[PBE0] monoclinic BeO6P2 (C2, no. 5): cell volume = 204.1 Å³, number of formula units Z = 2
[rev-vdW-DF2] tetragonal Al3NiW (I4mm, no. 107): cell volume V = 140.6 Å³, number of formula units Z = 2
[PET-OMAD-S (machine-learned potential)] hexagonal B6Hf2Sc (P6/mmm, no. 191): unit cell volume (9 atoms) = 87.78 Å³
[rVV10] Zn4Se3Te (Pmm2): conventional cell volume = 195.0 Å³, number of formula units Z = 1, volume per atom = 24.37 Å³
[GGA-PBE] orthorhombic B2C2Mg (Pbcn, no. 60): unit cell volume (20 atoms) = 192.2 Å³
[r²SCAN] GaAl3O6 (Cm): volume of the unit cell = 192.2 Å³, number of formula units Z = 2
[GGA-PBEsol] tetragonal AsO8VY2 (I-4m2, no. 119): unit cell volume = 314.0 Å³, number of atoms in the cell = 24
[HSE] orthorhombic BeH3Na (Pnma, no. 62): unit-cell volume (Z = 4) = 205.8 Å³
[GGA-PBEsol] orthorhombic CuPtRuTi (Pmmm, no. 47): volume of the conventional unit cell (4 atoms) = 54.12 Å³
[GGA-PBEsol] rhombohedral Cd2Mg2NaP3 (R-3m, no. 166): cell volume (hexagonal axes) = 515.8 Å³, number of atoms in the cell = 24, volume per atom = 21.49 Å³
[r²SCAN+rVV10] trigonal Cd4STe3 (P3m1, no. 156): unit cell volume = 256.6 Å³, number of formula units Z = 1
[r²SCAN] rhombohedral Cu3S8Ti3 (R-3m, no. 166): volume of the unit cell (hexagonal axes, Z = 3) = 741.9 Å³
[r²SCAN] Be2SeS (R3m): unit cell volume (hexagonal axes) = 189.5 Å³, number of formula units Z = 3
[r²SCAN] rhombohedral ClSY (R-3m, no. 166): unit-cell volume (hexagonal axes) = 430.7 Å³, number of formula units Z = 6
[r²SCAN] tetragonal Sc5Se4Si (I4/m, no. 87): unit cell volume = 409.6 Å³, number of formula units Z = 2
[DFT-LDA] KNaTl2Si2 (P4mm): cell volume V = 157.0 Å³, number of formula units Z = 1, volume per atom = 26.16 Å³